At the DFT-r2SCAN level, ScCrN2 (space group R-3m) shows a vib. entropy (50 K) of 0.8 J/(mol K), a vib. entropy (100 K) of 7.2 J/(mol K), a vib. entropy (200 K) of 31.2 J/(mol K), a vib. entropy (298 K) of 56.0 J/(mol K), a vib. entropy (600 K) of 114.0 J/(mol K) and a vib. entropy (1000 K) of 162.4 J/(mol K).
According to DFT-r2SCAN, Zr6TaIn5 (space group Cmmm, #65) has an energy above the convex hull of 51 meV/atom, an E_coh of 4.84 eV atom⁻¹, a N(E_F) of 0.62 per eV per atom, a bare Sommerfeld coefficient of 17.6 mJ/(mol K²), a mass density of 8.29 g cm⁻³ and a formation energy per atom including spin-orbit coupling of -0.332 eV atom⁻¹.
At the DFT-r2SCAN level, Sc6Ga2CO (space group P4/mmm) shows an energy above the convex hull of 23 meV/atom, an E_coh of 5.26 eV atom⁻¹, a N(E_F) of 0.52 per eV per atom, a bare Sommerfeld coefficient of 12.2 mJ/(mol K²) and a mass density of 4.25 g cm⁻³.
According to DFT-r2SCAN, ordered Sn0.5Si0.5O2 (space group Cmmm, #65) has a wavenumber of the lowest-lying optical phonon at the Brillouin zone centre (negative if imaginary) of 149.3 cm-1, an α_V/3 (300 K) of 4.079 ppm/°C, a Grüneisen parameter at 300 K of 1.127, a C_p(300 K) of 50.10 J/(mol K) and a S(298.15 K) of 40.44 J/(mol K).
At the DFT-r2SCAN level, Co3Pd5 (space group Cmmm, #65) shows an energy above the convex hull of 46 meV/atom, an E_coh of 4.31 eV atom⁻¹, a N(E_F) of 0.65 per eV per atom, a bare Sommerfeld coefficient of 12.32 mJ/(mol K²) and a mass density of 10.72 g cm⁻³.
According to r2SCAN+rVV10, InSn3Se6 (space group P21/m, #11) has an energy above the convex hull of 99 meV/atom, an E_coh of 3.34 eV atom⁻¹, a N(E_F) of 0.11 per eV per atom, a bare Sommerfeld coefficient of 2.6 mJ/(mol K²), a mass density of 5.82 g cm⁻³ and a formation energy per atom including spin-orbit coupling of -0.408 eV atom⁻¹.
At the DFT-r2SCAN level, CrMnNi2 (space group I4/mmm, #139) shows an energy above the convex hull of 20 meV/atom, an E_coh of 4.16 eV atom⁻¹, a N(E_F) of 0.71 per eV per atom, a bare Sommerfeld coefficient of 6.68 mJ/(mol K²) and a mass density of 7.94 g cm⁻³.
At the PBEsol+DMFT level, Mn2FeB2 (space group P4/mbm, #127) shows a Sommerfeld coefficient of 63.70 mJ/(mol K²).
At the PBEsol+DMFT level, Zr4RuAlC2 (space group P-6m2, #187) shows a Sommerfeld coefficient of 12.192 mJ/(mol K²).
According to r2SCAN, harmonic, KTa3O8 (space group P21/c, #14) has an upper edge divided by lower edge of the lowest-frequency gap in the r2SCAN phonon spectrum (set to 1 without a gap) of 1.02, a DFT-r2SCAN zero point energy of 67.8 meV/atom and a lattice vibrational entropy (r2SCAN, T = 298 K) of 244 J/(mol K).
According to DFT-r2SCAN, Ca2Ir2Al (space group Immm, #71) has an energy above the convex hull of 0.0 meV/atom, an E_coh of 5.08 eV atom⁻¹, a N(E_F) of 0.33 per eV per atom, a bare Sommerfeld coefficient of 3.90 mJ/(mol K²), a mass density of 8.00 g cm⁻³ and a formation energy per atom including spin-orbit coupling of -0.663 eV atom⁻¹.
According to r2SCAN+rVV10, a-Ge5Sb26Te69 (at.%) (remark: a learned potential made the glass) has a phonon entropy S_ph (T = 300 K) of 6.10 k_B per atom and a zero-point energy per atom of 16.8 meV/atom.